DFT results

- AgNaO3Sn (C2/m, no. 12): DFT-r2SCAN E_f -1.4 eV atom⁻¹
- LiNO3 (R-3c): DFT-PBEsol theoretical energy gap 3.0 eV
- C2TaZr (R-3m, no. 166): WC+SOC mean density of states in a window of roughly ±0.2 eV centred on EF 0.288 states/eV per atom, mean Fermi speed 7.158 10⁵ m/s
- Ag2BrCl (P3m1, no. 156): DFT-HSE06 theoretical direct gap Eg^dir 2.56 eV, mass density 4.66 g/cm³, formation energy with respect to competing phases 3 meV/atom
- MnNi2O6Te (R3, no. 146): DFT-r2SCAN atomic volume 11 Å³ per atom
- Ca2Mn2O7Sr (I4/mmm, no. 139): DFT-r2SCAN E_f -2.7 eV atom⁻¹
- NaGa2AlF6 (Fm-3m): DFT-HSE06 theoretical direct gap Eg^dir 5.14 eV
- stannous chloride (R-3, no. 148): r²SCAN+rVV10 E_f -1.2 eV atom⁻¹ [measured: SnCl2 (phase not stated): formation enthalpy = -325.1 kJ/mol (298 K, marked uncertain)]
- K2Se3Zr (C2/c, no. 15): DFT-PBE E_f -1.4 eV atom⁻¹
- AsKSn (R3m, no. 160): DFT-r2SCAN electron effective mass m* 0.31 m0
- ClF4K2La (P4/mmm, no. 123): r²SCAN+rVV10 atomic volume 19 Å³ per atom
- A-type NiSi2/Si (Pt first, doping 2 × 10²⁰ cm⁻³): LDA electron SBH 0.236 eV, interface separation work (W_sep) 2.36 J m⁻², depth of the electron chemical potential in the slab's own bands 0.00 eV, log10 of ρc for the n-type contact -9.00 Ω cm², log₁₀ ρc,p -8.71 Ω cm²
- LiMnSb (F-43m, no. 216): r²SCAN+rVV10 mass density 4.60 g/cm³, cohesive energy 3.06 eV atom⁻¹
- HfV2 (I41/amd, no. 141), no spin: DFT-r2SCAN E_f 0.1 eV atom⁻¹
- CsSnCl3 (P63/mmc): DFT-HSE06 theoretical energy gap 3.0 eV [measured: CsSnCl3 (phase not stated): band gap = 2.8 eV]
- CaCuO6Pt2 (Cmmm, no. 65): DFT-r2SCAN theoretical energy gap 0.6 eV